Br6KRbSn2 (R3, #146), Sn-119 Mossbauer data | r2SCAN+rVV10 | mean IS (vs. CaSnO3 or SnO2) 3.91 mm/s
AuRh2Sn4 (R-3m, #166), Sn-119 Mossbauer data | r²SCAN | mean IS (vs. CaSnO3 or SnO2) 1.86 mm/s
MgPdSn2Sr (P4/nmm, #129), Sn-119 Mossbauer data | r²SCAN | mean IS (vs. CaSnO3 or SnO2) 1.92 mm/s
Cu2Sn4Y3 (C2/m, #12), Sn-119 Mossbauer data | r²SCAN | mean IS (vs. CaSnO3 or SnO2) 1.75 mm/s
AuIr2Sn4 (R-3m, #166), Sn-119 Mossbauer data | r²SCAN | mean IS (vs. CaSnO3 or SnO2) 1.76 mm/s
YSn2 (Cmmm), 119Sn Mössbauer spectrum | r²SCAN | mean IS (vs. CaSnO3 or SnO2) 2.20 mm/s